DFT results

When Mg₂Sn₄Se₅Te (P3m1, no. 156) is calculated with PET-OMAD-S (machine-learned potential), the cell volume V is 303.3 Å³, the number of formula units Z is 1 and the volume per atom is 25.28 Å³.
When Ni₅GeAl (P4/mmm, no. 123) is calculated with DFT-PBEsol, the conventional cell volume (7 atoms) is 83.62 Å³.
We ran MACE-MPA-0+D3(BJ) (machine-learned potential) on Ca₂SrBr₆ (P6̄2m, no. 189) and found that its unit cell volume (9 atoms) is 251.1 Å³.
When FeZn13 (C2/m) is calculated with DFT-PBEsol, the unit-cell volume is 384.4 Å³ and the number of formula units Z is 2.
We ran PET-OMAD-S (machine-learned potential) on ZnAl₃AsTe₄ (P1, no. 1) and found that its unit cell volume is 507.5 Å³ and its number of atoms in the cell is 18.
When rock salt NbC (Fm3̄m, no. 225) is calculated with DFT-r2SCAN, the conventional cell volume (8 atoms) is 90.02 Å³.
When NaCu₂P (R3̄m, no. 166) is calculated with DFT-HSE06, the cell volume V (hexagonal axes, Z = 6) is 546.0 Å³.
We ran DFT-PBEsol on In₃GaAsSb₃ (R3m, no. 160) and found that its volume of the unit cell (hexagonal axes) is 755.5 Å³ and its number of atoms in the cell is 24.
We ran DFT-PBE on Fe4Ti4Si7 (I4/mmm) and found that its volume of the unit cell (Z = 4) is 780.0 Å³.
We ran r2SCAN+rVV10 on K₂Zn₃SiAs₄ (C222, no. 21) and found that its cell volume V is 455.6 Å³ and its number of formula units Z is 2.
We ran SevenNet-l3i5 (machine-learned potential) on VTaMoC₃ (P3m1, no. 156) and found that its conventional cell volume is 61.72 Å³ and its number of formula units Z is 1.
When tetragonal SiS₂ is calculated with rev-vdW-DF2, the cell volume is 258.0 Å³ and the number of atoms in the cell is 12.